{"formula": "CoZn6", "sg": "Fm-3m", "xc": "r2SCAN meta-GGA", "magnetic moment per atom [μB per atom]": 0.16}
{"formula": "Fe(C4H8O2)Cl2·2H2O", "sg": "P21/c", "xc": "r2SCAN+rVV10", "magnetic moment per atom [μB per atom]": 0.00}